DFT results

Within HSE, Ba2LaTaO6 (space group R-3) is found to have a unit cell volume (hexagonal axes) of 482.6 Å³ and a number of atoms in the cell of 30. Within PET-OMat-S (machine-learned potential), Lu2Cu2SrPbSe6 (space group Amm2) is found to have a unit cell volume (Z = 2) of 573.7 Å³. Within r2SCANh, BaMg7Al4Te14 (space group Cm) is found to have a unit cell volume of 1775 Å³ and a number of formula units Z of 2. beta-manganese dioxide was studied in HSE, where its unit cell volume (6 atoms) equals 54.48 Å³. Within TM, CsKGeCl6 (space group F-43m) is found to have a unit cell volume (36 atoms) of 965.5 Å³. SrCaF4 (space group I41/amd) was studied in LDA, where its unit cell volume equals 331.1 Å³ and its number of formula units Z equals 4. Within r²SCAN, Y3IrSn (space group Cmcm) is found to have a unit cell volume of 542.0 Å³ and a number of atoms in the cell of 20. Within r2SCAN+rVV10, Rb2SmScTe4 (space group R-3m) is found to have a unit cell volume (hexagonal axes, 24 atoms) of 863.3 Å³. half-Heusler TiNiSb was studied in r2SCANh, where its unit cell volume (12 atoms) equals 206.5 Å³. Within MEAM (force field), L10 NiFe (space group P4/mmm) is found to have a unit cell volume (2 atoms) of 23.02 Å³ and a volume per atom of 11.51 Å³. Within LDA, MnGaSe2Cl (space group P2/m) (remark: not the ground state) is found to have a unit cell volume (Z = 1) of 105.7 Å³. Within r²SCAN, Hf3Fe2Ga4 (space group C2/m) is found to have a unit cell volume of 295.9 Å³ and a number of atoms in the cell of 18. Within r²SCAN, LiLuTl2 (space group P4/mmm) is found to have a unit cell volume of 93.80 Å³, a number of formula units Z of 1 and a volume per atom of 23.45 Å³. SnPtS2Se2 (space group P3m1) was studied in PBE+D3(BJ), where its unit cell volume equals 130.5 Å³ and its number of formula units Z equals 1. ordered Zn0.25Mg0.75 (space group P-6m2) was studied in BEEF-vdW, where its unit cell volume (4 atoms) equals 83.96 Å³. Pb15RhTe24 (space group P1) was studied in r2SCAN+rVV10, where its unit cell volume equals 1332 Å³ and its number of atoms in the cell equals 40. NiZnAs (space group F-43m) was studied in optB88-vdW, where its unit cell volume (12 atoms) equals 186.6 Å³. Sc3PdCu8 (space group R-3m) was studied in r²SCAN, where its unit cell volume (hexagonal axes) equals 520.9 Å³ and its number of formula units Z equals 3. Within r2SCAN+rVV10, C15H12N4O (space group P-1) is found to have a unit cell volume (Z = 2) of 576.0 Å³ and a volume per atom of 9.000 Å³. Within vdW-DF-C09, Mg2SO (space group P4/mmm) is found to have a unit cell volume (Z = 1) of 56.05 Å³. Cs2BaPbCl6 (space group P4/mmm) was studied in MACE-MPA-0+D3(BJ) (machine-learned potential), where its unit cell volume (10 atoms) equals 398.5 Å³ and its volume per atom equals 39.85 Å³. Rb3K3Te2SSe3 (space group R3) was studied in SOGGA11, where its unit cell volume (hexagonal axes) equals 1802 Å³, its number of formula units Z equals 3 and its volume per atom equals 50.06 Å³. Within r²SCAN, AgBiCr2O8 (space group I-4) is found to have a unit cell volume of 298.8 Å³ and a number of formula units Z of 2. Cr3N2 (space group R-3m) was studied in r²SCAN, where its unit cell volume (hexagonal axes) equals 130.8 Å³ and its number of formula units Z equals 3. Within GGA-PBEsol, ZrAl2Ru3 (space group P-3m1) is found to have a unit cell volume (6 atoms) of 86.75 Å³ and a volume per atom of 14.46 Å³. KB2F7 (space group P212121) was studied in r²SCAN, where its unit cell volume (Z = 4) equals 542.8 Å³. Zr3NbAl2C2 (space group P3m1) was studied in GGA-PBEsol, where its unit cell volume (Z = 1) equals 129.8 Å³. ordered PbSe0.5Te0.5 (space group Pmm2) was studied in PET-MAD-S 1.6 (machine-learned potential), where its unit cell volume (4 atoms) equals 132.3 Å³ and its volume per atom equals 33.07 Å³. Cu2Ga4(NH3)2Se7 (space group Imm2) was studied in rev-vdW-DF2, where its unit cell volume (42 atoms) equals 743.8 Å³. Within HSE, FeMoO3 (space group C2/m) is found to have a unit cell volume of 232.0 Å³ and a number of formula units Z of 4. molybdenum trioxide (MoO3) (space group R3c) was studied in r2SCAN+rVV10, where its unit cell volume (hexagonal axes, Z = 6) equals 307.9 Å³. Ba4IrSn (space group C2/c) was studied in r²SCAN, where its unit cell volume (24 atoms) equals 958.1 Å³.